Simulation summary

formula & space group & method & result \\
\hline
Mg3In & P63/mmc & r2SCAN & CV,m at 50 K 31.2 J/(mol K); CV,m at 100 K 66.0 J/(mol K); CV,m at 200 K 88.8 J/(mol K); CV,m at 298 K 94.4 J/(mol K); CV,m at 600 K 98.4 J/(mol K); CV,m at 1000 K 99.2 J/(mol K) \\
CuRu₂O₆ & P4₂/mnm & r²SCAN+U & distance to the convex hull 1 meV atom⁻¹; DOS at the Fermi level 0.32 per eV per atom; band value of the electronic specific heat coefficient 6.84 mJ/(mol K²); crystallographic density Dx 6.46 g/cm³ \\
TiTe₅ & Cmcm & r²SCAN+rVV10 & distance to the convex hull 5 meV atom⁻¹; E_coh per atom 3.32 eV atom⁻¹; DOS at the Fermi level 0.11 per eV per atom; band value of the electronic specific heat coefficient 1.62 mJ/(mol K²); crystallographic density Dx 5.94 g/cm³; formation enthalpy with spin-orbit coupling -0.405 eV atom⁻¹ \\
VSnNbS₆ & Cm & PBEsol+DMFT & electronic specific-heat coefficient γ 29.043 mJ/(mol K²) \\